Computed values

| Crystal | Space group | Functional | Result |
|---|---|---|---|
| cubic Bi1 Cs2 Te3 Tl1 | P213 | r2SCAN+rVV10 | net magnetic moment per formula unit 0.00 μB |
| SrAlSn | P3m1 | r2SCAN meta-GGA | net moment 0.00 μB/formula unit |